formula & symmetry & system & functional & remark & result & experiment \\
\hline
indium tin tungsten oxide glass (In$_{0.7}$Sn$_{0.18}$W$_{0.12}$O$_{1.77}$) & - & - & r2SCAN+rVV10 & a learned potential made the glass & mass density (ρ) 7.017 g cm⁻³; Young's modulus 107.907 GPa; ⟨CN_cation⟩ 5.823; average bond length 2.117 Å; energy of formation ΔE$_{f}$ -1.865 eV atom⁻¹ & - \\
Cu4Ti3O8 & R-3m & - & r2SCAN & - & calculated density 4.96 g cm⁻³; energy above the convex hull of competing phases 98 meV/atom; cohesive energy 5.59 eV atom⁻¹ & - \\
Sr$_{6}$HfO$_{8}$ & No. 225 & - & HSE06 & - & calculated density 5.328 g cm⁻³; average nearest-neighbor distance 2.341 Å; cell length a 10.12 Å; mean distance d$_{avg}$ of the 6 nearest atoms from the Sr site 2.552 Å & - \\
Al$_{13.9}$Si$_{13.2}$Y$_{11.6}$O$_{54.5}$N$_{6.7}$ glass & - & - & r2SCAN+rVV10 & a learned potential made the glass & mass density (ρ) 3.56 g cm⁻³ & - \\
SrInRuO5 & P212121 & - & r2SCAN & - & calculated density 6.27 g cm⁻³; cohesive energy 4.99 eV atom⁻¹ & - \\
Cu$_{2}$MoO$_{4}$ & No. 148 & - & r2SCAN+U & - & calculated density 4.66 g cm⁻³; energy above the convex hull of competing phases 37 meV/atom & - \\
LaZrIr & P4/nmm & - & r2SCAN+D4 & - & calculated density 9.49 g cm⁻³; energy above the convex hull of competing phases -28 meV/atom; D(E$_{F}$) 1.09 per eV per atom & - \\
PbSiF$_{6}$ & No. 166 & - & r2SCAN & - & calculated density 6.01 g cm⁻³; energy above the convex hull of competing phases -54 meV/atom; cohesive energy 4.75 eV atom⁻¹ & - \\
ordered Ta$_{0.5}$Nb$_{0.5}$CuAl & No. 38 & - & r2SCAN & - & calculated density 8.74 g cm⁻³; energy above the convex hull of competing phases 0 meV/atom; cohesive energy 5.24 eV atom⁻¹; D(E$_{F}$) 0.39 per eV per atom & - \\
ScInSn & Cmcm & - & r2SCAN & - & calculated density 6.45 g cm⁻³; energy above the convex hull of competing phases 98 meV/atom; cohesive energy 3.62 eV atom⁻¹; D(E$_{F}$) 0.46 per eV per atom & - \\
Ti$_{2}$OsO$_{6}$ & No. 60 & - & r2SCAN & - & calculated density 6.75 g cm⁻³; energy above the convex hull of competing phases 65 meV/atom; cohesive energy 6.34 eV atom⁻¹ & - \\
MgNi$_{5}$As$_{4}$ & No. 5 & - & r2SCAN+rVV10 & - & calculated density 7.34 g cm⁻³; energy above the convex hull of competing phases 77 meV/atom; cohesive energy 4.17 eV atom⁻¹; D(E$_{F}$) 0.41 per eV per atom & - \\
Ag$_{4}$Ir$_{6}$O$_{19}$ & No. 44 & - & r2SCAN & - & calculated density 7.79 g cm⁻³; cohesive energy 4.30 eV atom⁻¹ & - \\
HgAsP & No. 160 & - & r2SCAN+rVV10 & - & calculated density 6.85 g cm⁻³; energy above the convex hull of competing phases 63 meV/atom; cohesive energy 2.39 eV atom⁻¹ & - \\
ScSn$_{3}$Bi$_{5}$ & No. 156 & - & r2SCAN+rVV10 & - & calculated density 7.93 g cm⁻³; energy above the convex hull of competing phases 123 meV/atom; cohesive energy 3.11 eV atom⁻¹; D(E$_{F}$) 0.54 per eV per atom & - \\
amorphous Zr31Hf28Ta23Ti18 oxide & - & - & r2SCAN+rVV10 & a learned potential made the glass & mass density (ρ) 6.89 g cm⁻³ & - \\
Ta$_{2}$WVC$_{4}$ & No. 65 & - & r2SCAN & - & calculated density 12.80 g cm⁻³; average nearest-neighbor distance 2.176 Å; cell length a 6.189 Å; length of lattice vector b 8.748 Å; c-axis lattice parameter 3.090 Å; mean distance d$_{avg}$ of the 6 nearest atoms from the V site 2.167 Å & - \\
Ba$_{3}$Ni$_{2}$P$_{4}$ & No. 92 & no spin & r2SCAN & - & calculated density 5.31 g cm⁻³; cohesive energy 4.09 eV atom⁻¹; D(E$_{F}$) 0.272 per eV per atom & - \\
IGO glass (In:Ga = 60:40) & - & - & r2SCAN+rVV10 & a learned potential made the glass & mass density (ρ) 6.334 g cm⁻³; Young's modulus 115.784 GPa; ⟨CN_cation⟩ 5.258; average bond length 2.065 Å; energy of formation ΔE$_{f}$ -1.872 eV atom⁻¹ & - \\
HfAu$_{2}$ & No. 139 & - & r2SCAN & elastically unstable & calculated density 17.3 g cm⁻³ & - \\
CaMgPd & No. 62 & - & r2SCAN+rVV10 & - & calculated density 4.28 g cm⁻³; energy above the convex hull of competing phases -22 meV/atom; cohesive energy 3.40 eV atom⁻¹; D(E$_{F}$) 0.40 per eV per atom & - \\
Cr$_{2}$Mo$_{2}$Te$_{5}$ & No. 2 & - & r2SCAN+rVV10 & - & calculated density 6.87 g cm⁻³; energy above the convex hull of competing phases 92 meV/atom; cohesive energy 3.83 eV atom⁻¹; D(E$_{F}$) 0.20 per eV per atom & - \\
hexagonal Cr$_{5}$Si$_{3}$ & - & - & r2SCAN & - & calculated density 5.72 g cm⁻³; energy above the convex hull of competing phases -23 meV/atom; cohesive energy 4.15 eV atom⁻¹; D(E$_{F}$) 0.52 per eV per atom & density = 5.71 g/cm³ (hexagonal, stabilized by C, N or O) \\
CaFeSi$_{2}$O$_{6}$ hedenbergite & - & - & r2SCAN & - & calculated density 3.67 g cm⁻³; energy above the convex hull of competing phases 29 meV/atom; cohesive energy 6.12 eV atom⁻¹ & density = 3.55 g/cm³ (hedenbergite (monoclinic pyroxene)) \\